First-principles data

SrLa3Au4 (P4/mmm) / r2SCAN meta-GGA / ε1 at 633 nm: -8.7 / ε″(633 nm): 15
rhombohedral YScMg₂Ag₄ (0001) surface (R-3m), top layer a half layer of Ag, then Mg and, on the other side, top layer a half layer of Ag, then Y / r2SCAN meta-GGA / mean surface excess energy per unit area: 1.15 J/m2 / mean surface stress (fxx + fyy)/2 (tension positive): 1.1 N/m
tetragonal CoMnSe₂ (P-4m2) / r2SCAN+rVV10 / shear modulus of elasticity: 14.8 GPa / Young modulus: 36.8 GPa / Poisson's ratio σ: 0.24 / density ρ: 5.15 g/cm^3 / bulk modulus of elasticity: 21.3 GPa / universal anisotropic index: 1.2
La2RuRh3P4 (P-4m2) / r2SCAN meta-GGA / shear modulus of elasticity: 84.3 GPa / Young modulus: 215 GPa / Poisson's ratio σ: 0.28 / density ρ: 7.97 g/cm^3 / bulk modulus of elasticity: 161 GPa / universal anisotropic index: 0.03
tetragonal AgZnSn (I4/mmm) / r2SCAN meta-GGA / mean Ag Bader volume: 18.7 Å^3 / mean Zn Bader volume: 13.7 Å^3 / mean Sn Bader volume: 26.9 Å^3
cubic CaEuFeNbO₆ (F-43m) / r2SCAN+U / mean Ca Bader volume: 12.9 Å^3 / mean Eu Bader volume: 17.1 Å^3 / mean Fe Bader volume: 7.1 Å^3 / mean Nb Bader volume: 8.5 Å^3 / mean O Bader volume: 13.0 Å^3
orthorhombic Ba₂ZnSnS₅ (Cmc2₁) / r2SCAN+rVV10 / conduction-band effective mass: 0.35 m₀
Rb3InBr4 (I4/mmm) / r2SCAN+rVV10 / mean Bader charge on rubidium atoms: 0.83 e / mean Bader charge on indium atoms: 0.71 e / mean Bader charge on bromine atoms: -0.80 e
monoclinic NiCuSb₄ (P2₁/c) / r2SCAN meta-GGA / magnitude of the Cu quadrupole coupling constant: 5.70 MHz / maximum copper nuclear quadrupole resonance (NQR) frequency: 2.85 MHz
monoclinic Rb₂Hf₆O₁₃ (C2/m) / r2SCAN shifted to the HSE06 gap / long-wavelength limit of the optical refractive index n∞: 1.86 / optical dielectric constant: 3.46 / refractive index at 589 nm: 1.89 / static electronic birefringence: 0.066 / birefringence Δn at 589 nm: 0.070 / Abbe number (νd): 47
Sc4SnC2Sb (P-6m2) / r2SCAN meta-GGA / mean Sc Bader volume: 10.8 Å^3 / mean Sn Bader volume: 33.3 Å^3 / mean C Bader volume: 18.4 Å^3 / mean Sb Bader volume: 31.8 Å^3
monoclinic Ni₄IrCu₃ (P2/c) / r2SCAN meta-GGA / plasma frequency: 3.74 eV / root-mean-square Fermi velocity: 2.68 ×10⁵ m/s / ρ0λ product: 12.7 ×10⁻¹⁶ Ω m² / lowest plasma frequency ωp: 3.43 eV / highest plasma frequency ωp in any direction: 4.15 eV / best-axis ρλ: 9.90 ×10⁻¹⁶ Ω m²